Calculated properties

Task: estimate the DFT-r2SCAN result for HfTiO4 in P21.
Answer: cell volume V (12 atoms) 127.0 Å³

Q: What does HSE12 give for L10 CrPt?
A: The cell volume V (Z = 1) is 29.99 Å³.

Q: What does DFT-r2SCAN give for Y5Pt in C2/m, monoclinic?
A: The cell volume V (12 atoms) is 352.9 Å³.

Q: What does MACE-MPA-0 (machine-learned potential) give for CoPTe in Pca21, orthorhombic?
A: The cell volume V is 204.0 Å³, the number of formula units Z is 4 and the volume per atom is 17.00 Å³.

Q: What does r2SCAN+rVV10 give for CuZnAuI4 in I-4, tetragonal?
A: The cell volume V is 448.3 Å³ and the number of atoms in the cell is 14.

Q: What does DFT-PBEsol give for In2TeS in R3m?
A: The cell volume V (hexagonal axes, 12 atoms) is 308.5 Å³.

Task: estimate the r2SCAN+rVV10 result for AgPbSbTe3 in Imm2.
Answer: cell volume V 360.1 Å³, number of atoms in the cell 12 and volume per atom 30.01 Å³

Task: estimate the DFT-r2SCAN result for K2Cu3P2 in R-3m.
Answer: cell volume V (hexagonal axes, Z = 3) 548.5 Å³